Computed values

- zinc-blende cadmium(II) telluride in F-43m, No. 216: PBEsol unit cell volume (8 atoms) 270.8 Å³, volume per atom 33.85 Å³
- MgHgZn2Te4 in C2, No. 5: HSE06 unit cell volume 505.9 Å³, number of formula units Z 2
- AgGaCl3Br in P1, No. 1: r²SCAN unit cell volume 178.7 Å³, number of formula units Z 1
- SrPdZn in P-6m2, No. 187: HSEsol unit cell volume 70.82 Å³, number of atoms in the cell 3, volume per atom 23.61 Å³
- AgCuAl3 in P3m1, No. 156: EAM (force field) unit cell volume (Z = 1) 85.85 Å³, volume per atom 17.17 Å³
- WMoN in P4/nmm: optB88-vdW unit cell volume (Z = 2) 72.96 Å³
- Nb3Co3CuInSn2 in Imm2, No. 44: r²SCAN unit cell volume 326.4 Å³, number of atoms in the cell 20
- In3Al2P2Sb3 in R3m, No. 160: HSEsol unit cell volume (hexagonal axes) 841.2 Å³, number of formula units Z 3